GFN1-xTB (tight binding) gives Ag6Pt (#139) a unit cell volume of 260.4 Å³ and a number of formula units Z of 2.
r2SCAN predicts that tetragonal AsCuMn (#129) has a unit-cell volume of 90.60 Å³, a number of atoms in the cell of 6 and a volume per atom of 15.10 Å³.
r2SCAN predicts that AlNY3 (#221) has a cell volume (Z = 1) of 108.4 Å³ and a volume per atom of 21.68 Å³.
PBEsol predicts that Lu6SiZn5 (#65) has a unit-cell volume (24 atoms) of 478.0 Å³ and a volume per atom of 19.92 Å³.
MACE-MPA-0 (machine-learned potential) gives Ba2In2O5 (#12) a unit cell volume of 327.5 Å³, a number of formula units Z of 2 and a volume per atom of 18.19 Å³.
r2SCAN predicts that AsLa2N (#74) has a unit-cell volume (32 atoms) of 772.6 Å³.
MEAM (force field) predicts that dhcp Co (#194) has a conventional cell volume of 44.22 Å³ and a number of atoms in the cell of 4.
PBEsol predicts that LiMgPt4 (P-6) has a volume of the conventional unit cell (Z = 1) of 88.08 Å³ and a volume per atom of 14.68 Å³.
PBEsol gives Cu2GeS2Te2Zn (#1) a unit cell volume of 176.2 Å³, a number of atoms in the cell of 8 and a volume per atom of 22.03 Å³.
PET-OMat-S (machine-learned potential) predicts that Br3IInKRb2 (#6) has a unit-cell volume of 340.6 Å³ and a number of atoms in the cell of 8.
PBEsol predicts that MgN4Si2Zn (#4) has a volume of the conventional unit cell of 167.4 Å³ and a number of formula units Z of 2.
PBEsol gives Al3Ca3IrSi2 (#189) a cell volume V of 174.5 Å³ and a number of atoms in the cell of 9.